compound & symmetry & method & result \\
\hline
Hg3ZnAu8O16 & P-4 & r2SCAN+rVV10 & cell volume 354.2 Å³; number of formula units Z 1 \\
ordered RbSbS0.5Se1.5 & P1 & r²SCAN & unit cell volume 289.1 Å³; number of atoms in the cell 8 \\
ZnRh2In & Fm-3m & PBEsol+D3(BJ)-ATM & conventional cell volume (Z = 4) 229.8 Å³ \\
LaIrGe2 & Cmcm & r²SCAN & cell volume (Z = 4) 333.8 Å³ \\